With G0W0@r²SCAN, we obtain for ZnAl2S4 in Fd-3m a G₀W₀ valence-band complexity factor of 20.8, a minimum directional hole effective mass (G₀W₀) of 0.75 mₑ, a maximum directional hole effective mass (G₀W₀) of 0.75 mₑ, an assured hole complexity factor (G0W0) of 12.7 and an assured m*_DOS,h (G₀W₀) of 4.44 mₑ.

With r²SCAN, we obtain for SrPtTeO₆ in P312 a bandgap pressure coefficient αP of 20.2 meV/GPa, a calculated ∂Eg/∂(ln V) of -1.98 eV, a calculated hydrostatic deformation potential of the lowest direct gap (dE/d ln V) of -2.60 eV and a bulk modulus (K) of 98.1 GPa.

With r²SCAN with HSE06's shift, we obtain for amorphous Si–Zr–O–N (38.2 at.% Si, 3.3 at.% Zr, 9.4 at.% O and 49.1 at.% N) (remark: a learned potential made the glass) a calculated Tauc band gap of 3.469 eV and a refractive index (633 nm) of 2.019.

Calculations on Ca₅Zn₃ in P4/mmm with r²SCAN (remark: metallic, and in good metals electrons carry most of the heat) yield a bulk modulus divided by modulus of rigidity of 1.47, a P-wave velocity VP of 4.33 km s⁻¹, a shear-wave speed cs of 2.59 km s⁻¹, an average sound speed v_avg of 2.87 km s⁻¹, a Debye temp. of 278 K and a κL,min of 0.56 W/mK.

With r²SCAN, we obtain for LaZnSi in Pmmm a principal EFG component Vzz at the Zn site of 4.25 ×10²¹ V/m², a Zn quadrupolar asymmetry parameter ηQ of 0.39, a Zn quadrupolar coupling constant CQ (absolute value) of 12.5 MHz, a position of the highest-frequency peak in the zinc NQR spectrum of 3.66 MHz, a principal EFG component Vzz at the Si site of 1.74 ×10²¹ V/m² and a Si quadrupolar asymmetry parameter ηQ of 0.47.

With r²SCAN, we obtain for Tc₂As₃(011̄) surface in P1̄ a work function Φ of 4.98 eV.

Calculations on ScNbRh₂ in P4/mmm with r²SCAN yield a 3d orbital population per Sc atom (occupied states) of 1.8, a DOS-weighted average of E − EF over occupied Sc 3d states of -2.75 eV, a 4d orbital population per Nb atom (occupied states) of 4.1, a DOS-weighted average of E − EF over occupied Nb 4d states of -2.62 eV, a 4d orbital population per Rh atom (occupied states) of 8.3 and a DOS-weighted average of E − EF over occupied Rh 4d states of -3.08 eV.

With r²SCAN+U+rVV10, we obtain for TiOBr in Pmmn (at 600 K) a 100 × F_cubic/F_harmonic at classical thermal displacements of 24, a four-phonon scattering as a percentage of all scattering of heat-carrying phonons of 25 and a 100 × κC/(κP + κC) of 6.